Computed values

With r2SCAN, we obtain for MnRhCuSn (space group F4̄3m, #216) an E above hull of 63 meV per atom, an atomisation energy per atom of 4.23 eV per atom, a total DOS at the Fermi energy of 0.43 per eV per atom, a γ_bare of 4.08 mJ/(mol K²), a density ρ of 9.34 g/cm^3 and an E_form (SOC) of -0.266 eV per atom.
Calculations on La₉In₃O₂ (space group P3̄m1, #164) with r2SCAN yield an E above hull of 59 meV per atom, an atomisation energy per atom of 4.64 eV per atom, a total DOS at the Fermi energy of 0.69 per eV per atom, a γ_bare of 22.7 mJ/(mol K²) and a density ρ of 6.70 g/cm^3.
Calculations on Ca₂Cu₃ZnAs₄ (space group P4̄m2, #115) with r2SCAN yield an E above hull of 55 meV per atom, an atomisation energy per atom of 3.47 eV per atom, a total DOS at the Fermi energy of 0.12 per eV per atom, a γ_bare of 2.9 mJ/(mol K²) and a density ρ of 5.82 g/cm^3.
With r2SCAN, we obtain for CrSn₂Se₄ (space group Pbam, #55) an E above hull of 77 meV per atom, an atomisation energy per atom of 3.38 eV per atom, a total DOS at the Fermi energy of 0.39 per eV per atom, a γ_bare of 6.37 mJ/(mol K²), a density ρ of 5.61 g/cm^3 and an E_form (SOC) of -0.503 eV per atom.
Calculations on Rh2AuSi4 (space group R-3m) with r2SCAN yield an E above hull of 112 meV per atom, an atomisation energy per atom of 5.10 eV per atom, a total DOS at the Fermi energy of 0.32 per eV per atom, a γ_bare of 5.25 mJ/(mol K²), a density ρ of 7.80 g/cm^3 and an E_form (SOC) of -0.390 eV per atom.
Calculations on Ni₁₄AlSb (space group P4/mmm, #123) with r2SCAN yield an E above hull of 45 meV per atom, an atomisation energy per atom of 4.55 eV per atom, a total DOS at the Fermi energy of 1.12 per eV per atom, a γ_bare of 42.1 mJ/(mol K²), a density ρ of 9.01 g/cm^3 and an E_form (SOC) of -0.092 eV per atom.
With r2SCAN, we obtain for Y₂Co₁₇C (space group C2/m, #12) an E above hull of 54 meV per atom, an atomisation energy per atom of 4.85 eV per atom, a total DOS at the Fermi energy of 0.78 per eV per atom, a γ_bare of 36.6 mJ/(mol K²) and a density ρ of 8.09 g/cm^3.
Calculations on Sc₂IrCuAl₄ (space group Amm2, #38) with r2SCAN yield an E above hull of 17 meV per atom, an atomisation energy per atom of 4.90 eV per atom, a total DOS at the Fermi energy of 0.38 per eV per atom, a γ_bare of 7.20 mJ/(mol K²), a density ρ of 5.64 g/cm^3 and an E_form (SOC) of -0.720 eV per atom.
With r2SCAN, we obtain for Ni₈Ge₂As (space group C2/m, #12) an E above hull of 73 meV per atom, an atomisation energy per atom of 4.52 eV per atom, a total DOS at the Fermi energy of 0.58 per eV per atom, a γ_bare of 15.0 mJ/(mol K²) and a density ρ of 9.01 g/cm^3.
With r2SCAN, we obtain for Cr₂FeB₂ (space group Cmmm, #65) an E above hull of 62 meV per atom, an atomisation energy per atom of 5.08 eV per atom, a total DOS at the Fermi energy of 0.64 per eV per atom, a γ_bare of 7.55 mJ/(mol K²) and a density ρ of 6.70 g/cm^3.
Calculations on Zr₃Co₂Zn₃ (space group P6̄2m, #189) with r2SCAN yield an E above hull of 63 meV per atom, an atomisation energy per atom of 4.14 eV per atom, a total DOS at the Fermi energy of 0.69 per eV per atom, a γ_bare of 12.96 mJ/(mol K²) and a density ρ of 7.33 g/cm^3.
Calculations on ZrIn₅ (space group P4/mmm, #123) with r2SCAN yield an E above hull of 154 meV per atom, an atomisation energy per atom of 3.04 eV per atom, a total DOS at the Fermi energy of 0.50 per eV per atom, a γ_bare of 7.02 mJ/(mol K²) and a density ρ of 7.37 g/cm^3.
Calculations on BaNiIr₂ (space group R3̄m, #166) with r2SCAN yield an E above hull of 102 meV per atom, an atomisation energy per atom of 5.40 eV per atom, a total DOS at the Fermi energy of 0.59 per eV per atom, a γ_bare of 5.56 mJ/(mol K²), a density ρ of 10.5 g/cm^3 and an E_form (SOC) of -0.175 eV per atom.
With r2SCAN, we obtain for Mg₂BiSe (space group R3̄m, #166) an E above hull of 88 meV per atom, an atomisation energy per atom of 2.84 eV per atom, a total DOS at the Fermi energy of 0.24 per eV per atom, a γ_bare of 2.24 mJ/(mol K²), a density ρ of 5.86 g/cm^3 and an E_form (SOC) of -0.776 eV per atom.
Calculations on CaLa₂Pt₂ (space group P4/mbm, #127) with r2SCAN yield an E above hull of 18 meV per atom, an atomisation energy per atom of 5.28 eV per atom, a total DOS at the Fermi energy of 0.77 per eV per atom, a γ_bare of 9.15 mJ/(mol K²), a density ρ of 8.85 g/cm^3 and an E_form (SOC) of -0.994 eV per atom.
With r2SCAN, we obtain for DyCuSi (space group P6₃/mmc, #194) an E above hull of 0.0 meV per atom, a total DOS at the Fermi energy of 0.37 per eV per atom, a γ_bare of 2.64 mJ/(mol K²) and a density ρ of 7.64 g/cm^3.
With r2SCAN, we obtain for FeGe₂ (space group C2/m, #12) an E above hull of 166 meV per atom, an atomisation energy per atom of 4.01 eV per atom, a total DOS at the Fermi energy of 0.26 per eV per atom, a γ_bare of 1.86 mJ/(mol K²) and a density ρ of 7.57 g/cm^3. Experiment gives FeGe2 (tetragonal, I4/mcm) a density of 7.7 g/cm³.
Calculations on Co4Zn9 (space group I-43m) with r2SCAN yield an E above hull of 21 meV per atom, an atomisation energy per atom of 2.52 eV per atom, a total DOS at the Fermi energy of 0.38 per eV per atom, a γ_bare of 11.4 mJ/(mol K²) and a density ρ of 8.09 g/cm^3.
Calculations on BaCaSi₄ (space group Pbam, #55) with r2SCAN yield an E above hull of 102 meV per atom, an atomisation energy per atom of 4.14 eV per atom, a total DOS at the Fermi energy of 0.45 per eV per atom, a γ_bare of 6.42 mJ/(mol K²) and a density ρ of 3.38 g/cm^3.
Calculations on Y₇SbAs₅ (space group Cmcm, #63) with r2SCAN+rVV10 yield an E above hull of 7 meV per atom, an atomisation energy per atom of 5.36 eV per atom, a total DOS at the Fermi energy of 0.28 per eV per atom, a γ_bare of 8.7 mJ/(mol K²), a density ρ of 5.52 g/cm^3 and an E_form (SOC) of -1.632 eV per atom.
With r2SCAN, we obtain for LaNb₂Os₂ (space group I4/mmm, #139) an E above hull of 0.0 meV per atom, an atomisation energy per atom of 6.88 eV per atom, a total DOS at the Fermi energy of 0.62 per eV per atom, a γ_bare of 7.35 mJ/(mol K²), a density ρ of 11.09 g/cm^3 and an E_form (SOC) of -0.273 eV per atom.
Calculations on Sc₅In₃ (space group Cmmm, #65) with r2SCAN yield an E above hull of 59 meV per atom, an atomisation energy per atom of 3.85 eV per atom, a total DOS at the Fermi energy of 0.63 per eV per atom, a γ_bare of 11.92 mJ/(mol K²) and a density ρ of 5.14 g/cm^3.
Calculations on Sc₃InO (space group Cm, #8) with r2SCAN yield an E above hull of 90 meV per atom, an atomisation energy per atom of 4.99 eV per atom, a total DOS at the Fermi energy of 0.52 per eV per atom, a γ_bare of 6.10 mJ/(mol K²) and a density ρ of 4.64 g/cm^3.
With r2SCAN, we obtain for Al3C (space group R-3m) an E above hull of 119 meV per atom, an atomisation energy per atom of 4.61 eV per atom, a total DOS at the Fermi energy of 0.25 per eV per atom, a γ_bare of 2.32 mJ/(mol K²) and a density ρ of 2.89 g/cm^3.
With r2SCAN, we obtain for La₄PtAg₃ (space group Pmm2, #25) an E above hull of 19 meV per atom, an atomisation energy per atom of 4.26 eV per atom, a total DOS at the Fermi energy of 0.88 per eV per atom, a γ_bare of 16.56 mJ/(mol K²), a density ρ of 8.00 g/cm^3 and an E_form (SOC) of -0.506 eV per atom.
Calculations on Au₃Cd (space group I4/mmm, #139) with r2SCAN yield an E above hull of 0.0 meV per atom, an atomisation energy per atom of 2.99 eV per atom, a total DOS at the Fermi energy of 0.24 per eV per atom, a γ_bare of 2.24 mJ/(mol K²), a density ρ of 16.19 g/cm^3 and an E_form (SOC) of -0.154 eV per atom.
With r2SCAN, we obtain for LaFe4Ga8 (space group I4/mmm) an E above hull of 52 meV per atom, an atomisation energy per atom of 3.72 eV per atom, a total DOS at the Fermi energy of 0.39 per eV per atom, a γ_bare of 11.8 mJ/(mol K²) and a density ρ of 7.63 g/cm^3.
Calculations on Ti₈V₂Fe (space group C2/m, #12) with r2SCAN yield an E above hull of 80 meV per atom, an atomisation energy per atom of 4.65 eV per atom, a total DOS at the Fermi energy of 0.67 per eV per atom, a γ_bare of 17.4 mJ/(mol K²) and a density ρ of 4.99 g/cm^3.
Calculations on Y₆C₂PS₃ (space group C2/m, #12) with r2SCAN yield an E above hull of 9 meV per atom, an atomisation energy per atom of 6.09 eV per atom, a total DOS at the Fermi energy of 0.16 per eV per atom, a γ_bare of 4.7 mJ/(mol K²) and a density ρ of 4.72 g/cm^3.
Calculations on MnIrGa (space group Pnma, #62) with r2SCAN yield an E above hull of 0.0 meV per atom, an atomisation energy per atom of 4.87 eV per atom, a total DOS at the Fermi energy of 0.33 per eV per atom, a γ_bare of 2.31 mJ/(mol K²), a density ρ of 12.41 g/cm^3 and an E_form (SOC) of -0.460 eV per atom.
Calculations on LaMn2Si3 (space group Cmcm) with r2SCAN yield an E above hull of 65 meV per atom, an atomisation energy per atom of 4.55 eV per atom, a total DOS at the Fermi energy of 0.33 per eV per atom, a γ_bare of 4.74 mJ/(mol K²) and a density ρ of 5.70 g/cm^3.
With r2SCAN, we obtain for ScZrZn₃ (space group Cmcm, #63) an E above hull of 50 meV per atom, an atomisation energy per atom of 3.16 eV per atom, a total DOS at the Fermi energy of 0.74 per eV per atom, a γ_bare of 8.75 mJ/(mol K²) and a density ρ of 6.20 g/cm^3.